Computed values

rock-salt HfN (Fm-3m) by PBEsol -> conventional cell volume 91.22 Å³, number of formula units Z 4, volume per atom 11.40 Å³
fluorite cadmium fluoride (Fm-3m) by PBEsol -> volume of the conventional unit cell 156.9 Å³, number of formula units Z 4